- orthorhombic CoAu2In in No. 47: LDA electronic density of states near the Fermi level (within about 0.4 eV) 0.765 states/eV per atom, DOS spin polarization near EF -13.96 %, maximum local spin moment 0.169 μ_B